Computed values

formula  symmetry  functional  remark  result  experiment
Ca6PN2Br3  C2/m  r²SCAN  -  energy above hull 31 meV/atom; cohesive energy 4.12 eV/atom; density 3.31 g/cm³  -
Cs2KLaBr6  P21/c, monoclinic  r²SCAN+rVV10  -  energy above hull 27 meV/atom; cohesive energy 3.70 eV/atom; density 3.76 g/cm³  -
Al5As3Se3  Pmm2  r²SCAN  -  energy above hull 6 meV/atom; cohesive energy 3.90 eV/atom; density 3.74 g/cm³  -
Ba2CaTe3  P-3m1, trigonal  r²SCAN+rVV10  -  energy above hull 24 meV/atom; cohesive energy 4.39 eV/atom; density 4.92 g/cm³; formation energy with spin-orbit coupling -2.020 eV/atom  -
Rb3In2Sb3  Cmcm, orthorhombic  r²SCAN+rVV10  -  energy above hull 23 meV/atom; cohesive energy 2.52 eV/atom; density 4.83 g/cm³; formation energy with spin-orbit coupling -0.504 eV/atom  -
Zn3NF3  Pm-3m, cubic  r²SCAN  -  energy above hull 50 meV/atom; cohesive energy 3.35 eV/atom; density 5.81 g/cm³  -
C7H5BrO2  P21/c, monoclinic  r²SCAN+rVV10  -  energy above hull 276 meV/atom; cohesive energy 5.08 eV/atom; density 2.13 g/cm³  -
AcBi2O4At  P4/mmm, tetragonal  r²SCAN  -  energy above hull 0.0 meV/atom; density 9.16 g/cm³; formation energy with spin-orbit coupling -1.845 eV/atom  -
Sr3US6  R-3c, rhombohedral  r²SCAN+rVV10  -  energy above hull 44 meV/atom; cohesive energy 5.04 eV/atom; density 4.27 g/cm³; formation energy with spin-orbit coupling -2.026 eV/atom  -
Cs2SiOSe2  C2/m  r²SCAN+rVV10  -  energy above hull 70 meV/atom; cohesive energy 4.11 eV/atom; density 3.97 g/cm³  -
CsAu3Se2  P-3m1, trigonal  r²SCAN+rVV10  -  energy above hull 0.0 meV/atom; cohesive energy 3.41 eV/atom; density 8.33 g/cm³; formation energy with spin-orbit coupling -0.455 eV/atom  -
SrFe(TeO3)2  C2/c  r²SCAN+U  -  energy above hull 172 meV/atom; density 4.48 g/cm³; formation energy with spin-orbit coupling -1.625 eV/atom  -
Ca3Fe4P4  I-43m  r²SCAN  -  energy above hull 56 meV/atom; cohesive energy 4.26 eV/atom; density 4.25 g/cm³  -
Ni2V3W(PO4)6  P1, triclinic  r²SCAN+U  -  energy above hull 36 meV/atom; density 3.90 g/cm³  -
C12H10CdCl2N6S2  P2/c, monoclinic  r²SCAN+rVV10  -  energy above hull 295 meV/atom; cohesive energy 4.74 eV/atom; density 1.97 g/cm³  -
Na4Pd3O8  R-3m, rhombohedral  r²SCAN  -  energy above hull 46 meV/atom; cohesive energy 3.68 eV/atom; density 4.86 g/cm³  -
K2YPuO6  Fm-3m, cubic  r²SCAN  -  energy above hull 0.0 meV/atom; cohesive energy 5.35 eV/atom; density 5.51 g/cm³; formation energy with spin-orbit coupling -2.802 eV/atom  -
Mg2Mn3VS8  C2/m  r²SCAN  -  energy above hull 54 meV/atom; cohesive energy 4.10 eV/atom; density 3.18 g/cm³  -
BaSrZnTe3  Pnma  r²SCAN+rVV10  -  energy above hull 39 meV/atom; cohesive energy 3.75 eV/atom; density 5.44 g/cm³; formation energy with spin-orbit coupling -1.516 eV/atom  -
LiPr(SO4)2  P21/c, monoclinic  r²SCAN  4f levels left out  energy above hull 0.0 meV/atom; density 3.58 g/cm³  density = 3.65 g/cm³ (monoclinic, X-ray)
HgZnP2O7  C2, monoclinic  r²SCAN  -  energy above hull 10 meV/atom; cohesive energy 4.53 eV/atom; density 5.68 g/cm³; formation energy with spin-orbit coupling -1.928 eV/atom  -
Ba2Cu2HfSe5  C2/m, monoclinic  r²SCAN+rVV10  -  energy above hull 0.0 meV/atom; cohesive energy 4.80 eV/atom; density 6.58 g/cm³; formation energy with spin-orbit coupling -1.506 eV/atom  -
SrCuCoF6  C2, monoclinic  r²SCAN+U  -  energy above hull 47 meV/atom; density 4.20 g/cm³  -
RbIBr4  C2/c  r²SCAN+rVV10  -  energy above hull 0.0 meV/atom; cohesive energy 2.11 eV/atom; density 4.16 g/cm³; formation energy with spin-orbit coupling -0.742 eV/atom  -